Calculations on Rh2As (space group Fm-3m) with PBEsol+DMFT yield a Sommerfeld coefficient γ of 2.781 mJ/(mol K²).